Calculated properties

With rVV10, we obtain for orpiment (As2S3) in P21/c a cell volume V of 479.4 Å³, a number of atoms in the cell of 20 and a volume per atom of 23.97 Å³.

With r²SCAN+rVV10, we obtain for cubic strontium metagermanate in Pm-3m, No. 221 a cell volume V of 54.55 Å³ and a number of formula units Z of 1.

With HSE06, we obtain for RbCdBiCl6 in P312 a cell volume V (Z = 1) of 308.8 Å³ and a volume per atom of 34.31 Å³.

Calculations on monoclinic K2HSeI in P2_1/m, No. 11 with PBEsol yield a cell volume V (Z = 2) of 319.6 Å³.

Calculations on orthorhombic ScBeB2 in Cmcm, No. 63 with r2SCAN yield a cell volume V of 151.7 Å³, a number of atoms in the cell of 16 and a volume per atom of 9.480 Å³.

With r2SCAN, we obtain for tetragonal CuAl3PN5 in P-42_1m, No. 113 a cell volume V of 401.6 Å³, a number of atoms in the cell of 40 and a volume per atom of 10.04 Å³.

Calculations on rhombohedral CaPdBr6 in R-3, No. 148 with RPBE yield a cell volume V (hexagonal axes) of 744.6 Å³, a number of formula units Z of 3 and a volume per atom of 31.02 Å³.

With r2SCAN, we obtain for Y3Fe4Ni2Ge6 in I4/mmm a cell volume V of 493.2 Å³ and a number of atoms in the cell of 30.

Calculations on orthorhombic YNiAlGa in Cmc2_1, No. 36 with PBEsol yield a cell volume V (Z = 4) of 272.3 Å³.

Calculations on rhombohedral GeCd2Zn3O6 in R3, No. 146 with HISS yield a cell volume V (hexagonal axes, 36 atoms) of 482.3 Å³.

Calculations on monoclinic NbV7B8 in C2, No. 5 with r2SCAN yield a cell volume V (Z = 2) of 297.7 Å³ and a volume per atom of 9.303 Å³.

With PBEsol, we obtain for tetragonal zirconium titanate in I-4m2, No. 119 a cell volume V (12 atoms) of 153.3 Å³.